* ZrSe<sub>2</sub> (P6<sub>3</sub>/mmc), neutral missing zirconium atom (site 1 of 2), Se-rich case, periodic cell with 36 atoms: rVV10 E<sub>form</sub> 2.3 eV
* Ti<sub>3</sub>ZnC<sub>2</sub> (P6<sub>3</sub>/mmc), neutral missing titanium atom (6-fold site), supercell size: 48 atoms, reference: pure elements: r²SCAN+D3(BJ)-ATM E<sub>form</sub> 7.9 eV
* Ba<sub>2</sub>V<sub>5</sub>O<sub>9</sub> (P4/mmm), neutral missing barium atom, supercell size: 32 atoms, reference: pure elements: r²SCAN+rVV10 E<sub>form</sub> 6.1 eV
* Ba<sub>5</sub>Ga<sub>2</sub>Al<sub>3</sub>Sn (P-6m2), neutral missing tin atom, supercell size: 44 atoms, reference: pure elements: hybrid DFT (HSE06) (remark: doubtful: it includes the strain energy of another functional's geometry) E<sub>form</sub> 2.2 eV
* Zn<sub>8</sub>S<sub>5</sub>Te<sub>3</sub> (Cm), neutral tellurium antisite on the sulfur site (site 2 of 5), supercell size: 32 atoms, reference: pure elements: PET-MAD-S 1.6 (machine-learned potential) E<sub>form</sub> 1.1 eV
* YbCuPbSe<sub>3</sub> (Cmcm), neutral interstitial hydrogen, supercell size: 36 atoms, reference: pure elements: DFT (PBEsol) E<sub>form</sub> 0.3 eV
* RuNiGe4 (Fmmm), neutral Ge vacancy, 24-atom cell, from the pure elements: PET-MAD-S 1.6 (machine-learned potential) E<sub>form</sub> 0.9 eV
* Ti<sub>3</sub>WMo<sub>2</sub>B<sub>4</sub> (Amm2), neutral molybdenum antisite on the titanium site (10-fold site), supercell size: 30 atoms, reference: pure elements: r²SCAN+SOC E<sub>form</sub> 0.1 eV
* Sc<sub>2</sub>VIr<sub>5</sub>B<sub>2</sub> (P4/mbm), neutral missing iridium atom, 2c site (0, 0.5, 0.5), under Ir-rich conditions: DFT (r2SCAN) E<sub>form</sub> 1.7 eV
* HfZrAsP (R3m), neutral native phosphorus interstitial, supercell size: 28 atoms, reference: pure elements: MS0 (remark: doubtful: it includes the strain energy of another functional's geometry) E<sub>form</sub> 3.1 eV
* InGa<sub>2</sub>AlO<sub>6</sub> (C2/c), neutral missing oxygen atom, O-rich: DFT (r2SCAN) E<sub>form</sub> 4.4 eV
* MgCd<sub>2</sub>SeTe<sub>2</sub> (C2), neutral interstitial lithium, supercell size: 24 atoms, reference: pure elements: WC (remark: doubtful: it includes the strain energy of another functional's geometry) E<sub>form</sub> -0.5 eV
* Ca3TaN3 (Cmcm), neutral Ar interstitial, 28-atom cell, from the pure elements: LAK (remark: doubtful: it includes the strain energy of another functional's geometry) E<sub>form</sub> 4.9 eV
* Cr4ZnGaC2 (P-6m2), neutral Ga vacancy, Ga-rich: DFT (r2SCAN) E<sub>form</sub> 2.1 eV
* MgCu4Sn-type LaMgNi<sub>4</sub>, neutral missing magnesium atom, Mg-rich: DFT (r2SCAN) E<sub>form</sub> 0.5 eV
* VIr<sub>2</sub>Co (P4/mmm), neutral iridium antisite on the vanadium site, supercell size: 32 atoms, reference: pure elements: MACE-MPA-0 (machine-learned potential) E<sub>form</sub> 2.1 eV